TaNbTe8 [P422] was studied in SCAN, where its volume of the conventional unit cell equals 297.0 Å³ and its number of formula units Z equals 1.
Within r2SCAN, Cu3Cr3Te8 [R-3m] is found to have a volume of the conventional unit cell (hexagonal axes) of 1045 Å³ and a number of formula units Z of 3.
Within PBE, ordered ZnSe0.5Te0.5 [P3m1] is found to have a volume of the conventional unit cell of 105.7 Å³, a number of atoms in the cell of 4 and a volume per atom of 26.42 Å³.
Within rVV10, Ni5GaSe2 [I4/mmm] is found to have a volume of the conventional unit cell of 242.7 Å³ and a number of atoms in the cell of 16.
CoGa2Se3 [Pm] was studied in r2SCAN+rVV10, where its volume of the conventional unit cell equals 1615 Å³ and its number of atoms in the cell equals 72.
TaW6 [I4/mmm] was studied in PET-OMAD-S (machine-learned potential), where its volume of the conventional unit cell (Z = 2) equals 223.3 Å³ and its volume per atom equals 15.95 Å³.
BiHf7Zr8O32 [P-42m] was studied in r2SCAN, where its volume of the conventional unit cell equals 1092 Å³, its number of formula units Z equals 2 and its volume per atom equals 11.37 Å³.
LaTiAl4 [P6/mmm] was studied in r2SCAN+SOC, where its volume of the conventional unit cell (Z = 1) equals 120.7 Å³.